When BiAuO2 (space group C2/c, monoclinic) is calculated with G0W0@r²SCAN (with r²SCAN's spin-orbit coupling added), the theoretical minimum direct band gap (G0W0+SOC) is 2.51 eV and the theoretical energy difference between the lowest direct and fundamental quasiparticle gaps (G₀W₀ including spin–orbit coupling) is 0.27 eV.
When Ba2MgRuO6 (space group Fm-3m) is calculated with r²SCAN, the L* (CIELAB colour) is 61, the CIELAB red-green coordinate a* is 6, the b* is 2 and the CIELAB chroma is 6.
When FrBiF6 (space group R-3, rhombohedral) is calculated with r²SCAN, the volume per atom is 19.6 Å3/atom.
We ran HISS on MgScCuSn (space group F-43m) (on the lattice of MgScPdSn) and found that its lowest zone-center optical phonon frequency (negative if imaginary) is 85.53 cm⁻¹.
When Ba2DyTaO6 (space group Fm-3m, cubic) is calculated with r²SCAN, the E_f is -3.48 eV atom⁻¹.
When K2AgI3 (space group Pnma, orthorhombic) is calculated with r²SCAN+rVV10, the E_above_hull is 0.0 meV atom⁻¹, the cohesive energy of the solid is 2.78 eV atom⁻¹, the ρ is 4.14 g/cm^3 and the formation energy with SOC is -1.207 eV atom⁻¹.
When Rh5Ir4Cu (space group P4/mmm, tetragonal) is calculated with r²SCAN, the average Bader charge of Rh is 0.05 e, the average Bader charge of Ir is -0.10 e and the average Bader charge of Cu is 0.16 e.
When V3CoNi4 (space group I4/mmm) is calculated with r²SCAN, the number of 3d electrons per vanadium atom in filled states is 4.0, the E_F-referenced center of mass of the occupied V 3d partial DOS is -2.17 eV, the number of 3d electrons per cobalt atom in filled states is 7.8, the E_F-referenced center of mass of the occupied Co 3d partial DOS is -2.72 eV, the number of 3d electrons per nickel atom in filled states is 8.8 and the E_F-referenced center of mass of the occupied Ni 3d partial DOS is -2.53 eV.
We ran r²SCAN with HSE06 band edges on a chlorine dopant on an oxygen site (ClO) in lithium metatantalate (LiTaO3) (space group Pnma, orthorhombic) (position 8d, fractional coordinates 0.2, 0.6, 0.71, growth limit with the lowest E_form for this defect) (remark: further charges may be stable) and found that its formation energy (charge +1, Fermi level at VBM) is -1.04 eV.
We ran LDA on a bismuth dopant on a silicon site (BiSi) in Co3Al3Si (space group R-3m, rhombohedral) (sublattice concentration 1/4) and found that its D(E) averaged from about 0.4 eV below to about 0.4 eV above E_F is 0.643 states/eV per atom and its maximum site-projected spin moment is 0.006 μB.
When In_i migration in zinc monoselenide (ZnSe) (3+ charge state) is calculated with r²SCAN (remark: this method missed its lab check), the ΔE_m for three-dimensional migration is 1.70 eV.
When tin hexaselenohypodiphosphate (Sn2P2Se6) (space group P2_1/c, monoclinic) (using the r2SCAN-rVV10 relaxed structure) is calculated with HISS, the theoretical E_g^dir is 2.11 eV. Experimentally, Sn2P2Se6 (P21/c) has a band gap of 1.73 eV (single crystal).